Computed values

ZrSe2 (Fm-3m) was studied in PET-OMAD-S (machine-learned potential), where its unit-cell volume equals 274.4 Å³, its number of formula units Z equals 4 and its volume per atom equals 22.87 Å³.

FeAl3O6 (R3) was studied in HSE06, where its unit-cell volume (hexagonal axes) equals 266.1 Å³, its number of atoms in the cell equals 30 and its volume per atom equals 8.870 Å³.

Within vdW-DF-C09, alpha-ThSi2-type CaSi2 is found to have a unit cell volume of 243.9 Å³ and a number of formula units Z of 4.

Within HSE06, ScNaV2O7 (C2) is found to have a conventional cell volume of 300.5 Å³ and a number of atoms in the cell of 22.

HgCd3TeSe3 (R3m) was studied in PBE0-1/3, where its unit-cell volume (hexagonal axes) equals 726.7 Å³ and its number of formula units Z equals 3.

MgCu (Pm-3m) was studied in r2SCAN, where its volume of the unit cell equals 30.36 Å³ and its number of formula units Z equals 1.

δ′-Ti2N was studied in PBE, where its unit cell volume equals 152.9 Å³, its number of formula units Z equals 4 and its volume per atom equals 12.74 Å³.

Within HSE06, RbCdIrBr5Cl (P1) is found to have a volume of the unit cell of 309.6 Å³ and a number of atoms in the cell of 9.

Pd7Bi2Se2 (C2/m) was studied in r2SCAN, where its unit cell volume (22 atoms) equals 421.3 Å³.

Within vdW-DF2, cubic In2O3 is found to have a cell volume V (Z = 16) of 1146 Å³.

Within HSE06, Sr2AsPF2 (Pm) is found to have a volume of the conventional unit cell (Z = 1) of 120.5 Å³.

NaBe13 (Fm-3c) was studied in r2SCAN, where its unit cell volume equals 1066 Å³, its number of atoms in the cell equals 112 and its volume per atom equals 9.520 Å³.